crystal; symmetry; functional; result
tetragonal lanthanum nickel carbide (La2NiC2); I4/mmm; TM; "volume of the unit cell 183.2 Å³; number of formula units Z 2"
α-MoB2; P6/mmm; PET-OMAD-S (machine-learned potential); "cell volume 25.89 Å³; number of formula units Z 1"
B2 ZrRu; -; vdW-DF3-opt2; "volume of the conventional unit cell 34.28 Å³; number of atoms in the cell 2; volume per atom 17.14 Å³"
orthorhombic LiNiAsO4; Imma; r2SCAN+U; cell volume V (Z = 4) 269.9 Å³
TiNbZn4; F-43m; r2SCAN; "unit cell volume (Z = 4) 353.2 Å³; volume per atom 14.72 Å³"
rhombohedral strontium phosphide (Sr2P); R-3m; r2SCAN+rVV10; "volume of the conventional unit cell (hexagonal axes) 366.6 Å³; number of atoms in the cell 9"
ZrHfNi2Ge4; P4mm; MACE-MPA-0 (machine-learned potential); "volume of the unit cell 129.9 Å³; number of formula units Z 1; volume per atom 16.24 Å³"
orthorhombic calcium palladium phosphide (Ca2PdP3); Fmmm; r2SCAN; "conventional cell volume (Z = 8) 954.7 Å³; volume per atom 19.89 Å³"
VW2C2N; Amm2; PET-OMAD-S (machine-learned potential); volume of the conventional unit cell (12 atoms) 116.6 Å³
β-Ga2Se3; Cc; LDA; "cell volume V 472.4 Å³; number of atoms in the cell 20"
orthorhombic hafnium aluminum boride (HfAlB4); Pmmm; PET-OMat-S (machine-learned potential); unit-cell volume (Z = 1) 55.71 Å³
tetragonal strontium indium selenide (SrIn2Se4); I422; r2SCAN+D3(BJ); conventional cell volume (14 atoms) 404.2 Å³
orthorhombic lead tin sulfide (PbSnS2); Amm2; r2SCAN+rVV10; conventional cell volume (Z = 2) 198.1 Å³
triclinic Si2As3PO14; P1; PBE; "volume of the unit cell (20 atoms) 215.2 Å³; volume per atom 10.76 Å³"
lithium niobate-type ZnGeO3; -; PBEsol; "volume of the unit cell (hexagonal axes) 287.9 Å³; number of atoms in the cell 30"
Ca2CuFe2O5; Cmmm; PBE+U; conventional cell volume (Z = 2) 254.0 Å³
tetragonal CrZn8 intermetallic; I4/mmm; PBEsol; "unit cell volume 247.0 Å³; number of atoms in the cell 18; volume per atom 13.72 Å³"
rhombohedral Cd3Mg2S3Se2; R3m; r2SCAN; "cell volume (hexagonal axes) 770.1 Å³; number of formula units Z 3; volume per atom 25.67 Å³"
tetragonal niobium arsenide (Nb5As4); I4/m; PBE; unit cell volume (Z = 2) 341.1 Å³
monoclinic KNdSiSe4; P21; r2SCAN+rVV10; "cell volume V 395.5 Å³; number of formula units Z 2; volume per atom 28.25 Å³"
cubic barium platinum hafnium oxide (Ba2PtHfO6); Fm-3m; HSE06; conventional cell volume (Z = 4) 544.0 Å³
orthorhombic NiO(OH); Pmn21; r2SCAN; "volume of the conventional unit cell 58.00 Å³; number of atoms in the cell 8"
cubic cadmium carbide (Cd2C); Fm-3m; MACE-MPA-0 (machine-learned potential); "unit cell volume 208.5 Å³; number of formula units Z 4"
monoclinic Sr4GeBi; C2/c; r2SCAN; "cell volume 936.7 Å³; number of atoms in the cell 24"
orthorhombic Mg6La4AgAu intermetallic; Fmm2; r2SCAN+SOC; "volume of the unit cell 1292 Å³; number of atoms in the cell 48"
hexagonal Pd6InBBi; P-6; r2SCAN; "cell volume 142.9 Å³; number of formula units Z 1"
OsMo7Se16; P1; r2SCAN+rVV10; "unit-cell volume (Z = 1) 497.0 Å³; volume per atom 20.71 Å³"
SrCuOF; P4/nmm; PBEsol; unit cell volume (Z = 2) 106.5 Å³
orthorhombic TaVNi6 intermetallic; Cmmm; r2SCAN; "volume of the conventional unit cell 183.3 Å³; number of formula units Z 2; volume per atom 11.46 Å³"
monoclinic Ti4Ta2C3As3; C2/c; r2SCAN; unit-cell volume (Z = 4) 650.4 Å³
monoclinic tantalum molybdenum oxide (TaMoO); P21; r2SCAN; "cell volume V 1032 Å³; number of formula units Z 24; volume per atom 14.34 Å³"
triclinic Ba2Sb3AsP2; P1; r2SCAN; "unit-cell volume 250.6 Å³; number of formula units Z 1"